Simulation summary

According to r2SCAN+U+rVV10, Sn2VI6 (space group C2/m) has a magnetic moment of 0.33 μB per atom.

According to r2SCAN, Ba$_2$LiB$_5$O$_{10}$ (space group P2$_1$/m) has a gap slope with pressure of 29.3 meV/GPa, a theoretical gap slope with log volume of -2.20 eV, a theoretical least direct gap slope with log volume of -2.25 eV and a hydrostatic bulk modulus of 75.1 GPa.

According to r2SCAN+rVV10, NbS$_2$Br$_2$ (space group C2/m) has a rms displacement along one axis at 298 K (Nb) of 0.092 Å, a rms displacement along one axis at 298 K (S) of 0.118 Å and a rms displacement along one axis at 298 K (Br) of 0.113 Å.

At the HSE06 with spin–orbit coupling level, conduction electrons in Al$_6$Ge$_5$ (space group R$\bar{3}$c) shows a Seebeck coefficient at 300 K (doping 1e+18 per cm³) of -540 μV/K, a Seebeck coefficient at 300 K (doping 1e+19 per cm³) of -345 μV/K, a Seebeck coefficient at 300 K (doping 1e+20 per cm³) of -171 μV/K and a Seebeck coefficient at 300 K (doping 1e+21 per cm³) of -48 μV/K.

According to r2SCAN, CeNa$_2$Rb$_2$O$_4$ (space group C2/m) has an electrons per atom (filled shells, O 2p) of 5.0 and a band centre from the valence band top (filled shells, O 2p) of -0.85 eV.

According to PET-MAD-S 1.6 (machine-learned potential), CaRaBaTeO$_6$ (space group F$\bar{4}$3m) has a volume of 15.2 Å³ per atom.

According to rev-vdW-DF2, AlBN$_2$ (space group Cm) (-1.5% biaxial strain in the (001) plane) has a lowest optical phonon at the zone centre (negative if imaginary) of 236.9 cm⁻¹, a mean lattice thermal conductivity at 300 K of 202.2 W/(m K) and a mean lattice thermal conductivity at 300 K with a single isotope of each element of 208.7 W/(m K).

At the r2SCAN level, the (010) surface of Cd$_3$MgS$_3$Se (space group Cm) (4.1 Å film) shows a surface ionization energy of 6.37 eV.

According to r2SCAN, CaMn2As2 (space group P-3m1) has an energy above hull of 0.0 meV/atom, a cohesive energy of 3.77 eV/atom and a density of 4.62 g/cm³.

At the r2SCAN+U level, MnNpBr6 (space group R-3) shows an electrons per atom (filled shells, Mn 3d) of 5.2, a band centre from the valence band top (filled shells, Mn 3d) of -3.29 eV, an electrons per atom (filled shells, Np 6d) of 2.2, an electrons per atom (filled shells, Np 5f) of 3.8, a band centre from the valence band top (filled shells, Np 5f) of -1.30 eV and an electrons per atom (filled shells, Br 4p) of 5.3.

According to r2SCAN+rVV10, lithium hafnium chloride (space group P$\bar{3}$1c) has a mean Bader charge (Li) of 0.91 e, a mean Bader charge (Hf) of 2.50 e and a mean Bader charge (Cl) of -0.72 e.

At the r2SCAN+rVV10 level, WMo2Te6 (space group P3m1) shows a gap slope with pressure of -43.4 meV/GPa, a theoretical gap slope with log volume of 1.28 eV, a theoretical least direct gap slope with log volume of -1.23 eV and a hydrostatic bulk modulus of 29.4 GPa.

According to r2SCAN and HSE06, KCu(CO3)F (space group Pmc21) has a highest polar longitudinal frequency of 1592 cm-1.

At the r2SCAN+rVV10 level, Sr3Sb (space group Pnma) shows a states at the Fermi level per eV per atom of its element (Sr 4d) of 0.32, a states at the Fermi level per eV per atom of its element (Sb 5s) of 0.002 and a states at the Fermi level per eV per atom of its element (Sb 5p) of 0.087.

At the r2SCAN+rVV10 level, non-crystalline La$_{0.46}$Hf$_{0.37}$Zr$_{0.17}$O$_{1.77}$ (remark: a learned potential made the glass; this method failed its lab check; its conductivities tend to be low) shows a Allen-Feldman thermal conductivity (100 K) of 0.414 W/(m K), a Allen-Feldman thermal conductivity (150 K) of 0.559 W/(m K), a Allen-Feldman thermal conductivity (200 K) of 0.662 W/(m K), a Allen-Feldman thermal conductivity (250 K) of 0.732 W/(m K), a Allen-Feldman thermal conductivity (400 K) of 0.838 W/(m K) and a Allen-Feldman thermal conductivity (500 K) of 0.869 W/(m K).

According to r2SCAN with spin–orbit coupling, Sr4SbNTe (space group Cmcm) (remark: The undoped crystal's own electrons and holes change the coefficient by 10 μV/K or more up to 10¹⁹ per cm³ at 900 K, and the second set's often at heavier doping and lower temperature too. Those values hang on the gap, and on giving electrons and holes the same relaxation time. r2SCAN usually makes a gap too narrow. HSE06 gives these bands a gap of 1.09 eV) has a undoped Seebeck coefficient (a, 600 K) of -170 μV/K, a undoped Seebeck coefficient (a, 900 K) of -117 μV/K, a undoped Seebeck coefficient (b, 600 K) of -244 μV/K, a undoped Seebeck coefficient (b, 900 K) of -245 μV/K, a undoped Seebeck coefficient (c, 600 K) of -166 μV/K and a undoped Seebeck coefficient (c, 900 K) of -114 μV/K.